When C3 Hf2 Zr1 (space group P-3m1) (cell parameters taken from ZrTa2C3) is calculated with GGA-PBEsol, the N(E) within ~0.2 eV of E_F is 0.138 states/eV per atom.
We ran r²SCAN+D3(BJ) on a sheet of WMoTe4 (space group Pmn21) (2 layers) and found that its N(E) within ~0.2 eV of E_F is 0.157 states/eV per atom.
We ran LDA (VWN) on Nb2 Ta1 Ti1 (space group P4mm) (cell parameters taken from TiTaMo2) and found that its N(E) within ~0.2 eV of E_F is 1.527 states/eV per atom and its Fermi-surface average of v_F is 4.095 10⁵ m/s.
When L21 AuAgZn2 is calculated with DFT-LDA, the N(E) within ~0.2 eV of E_F is 0.229 states/eV per atom, the Fermi-surface average of v_F is 14.47 10⁵ m/s, the Voigt–Reuss–Hill shear modulus is 28.66 GPa, the modulus of elasticity (Hill average) is 80.74 GPa, the C11 is 156.1 GPa and the C12 is 143.0 GPa.
When TaNb2CN2 (space group P-6m2) is calculated with GGA-PBEsol, the N(E) within ~0.2 eV of E_F is 0.400 states/eV per atom, the Voigt–Reuss–Hill shear modulus is 203.2 GPa, the modulus of elasticity (Hill average) is 504.3 GPa, the C11 is 580.9 GPa, the C12 is 210.8 GPa and the C13 is 133.9 GPa.
When Cu2 La1 (space group P6/mmm) (under 7.5 GPa pressure) is calculated with r²SCAN, the N(E) within ~0.2 eV of E_F is 0.563 states/eV per atom, the Fermi-surface average of v_F is 5.716 10⁵ m/s, the orientationally averaged unscreened plasma frequency is 5.517 eV, the free-carrier plasma energy in the ab plane is 5.890 eV, the c-axis Drude plasma frequency is 4.684 eV and the bulk resistivity × MFP, directional mean is 10.64 10⁻¹⁶ Ω m².
When ordered Ta0.5Nb0.5W (space group P2/m) is calculated with GGA-PBE, the N(E) within ~0.2 eV of E_F is 0.680 states/eV per atom.
We ran GGA-PBEsol on MoP (molybdenum monophosphide) (space group P-6m2) and found that its N(E) within ~0.2 eV of E_F is 0.384 states/eV per atom, its Fermi-surface average of v_F is 6.292 10⁵ m/s, its orientationally averaged unscreened plasma frequency is 5.549 eV, its free-carrier plasma energy in the ab plane is 5.259 eV, its c-axis Drude plasma frequency is 6.089 eV and its bulk resistivity × MFP, directional mean is 11.04 10⁻¹⁶ Ω m².
We ran GGA-PBEsol on C1 Cd2 (space group Fm-3m) and found that its N(E) within ~0.2 eV of E_F is 0.132 states/eV per atom.
We ran GFN1-xTB (tight binding) on ordered Ge0.875Si0.125 (space group R3) (applied [0001]–[1-100] shear of +1.5%) and found that its N(E) within ~0.2 eV of E_F is 0.143 states/eV per atom, its strain energy E_s is 0.615 meV atom⁻¹ and its stress in shear is 0.595 GPa.
When CaF2-type platinum dialuminide is calculated with GGA-PBEsol, the N(E) within ~0.2 eV of E_F is 0.392 states/eV per atom, the Fermi-surface average of v_F is 9.924 10⁵ m/s, the orientationally averaged unscreened plasma frequency is 7.970 eV and the bulk resistivity × MFP, directional mean is 8.219 10⁻¹⁶ Ω m².
We ran r²SCAN on ordered Si0.5Ge0.25Sn0.25 (space group P3m1) and found that its N(E) within ~0.2 eV of E_F is 0.051 states/eV per atom.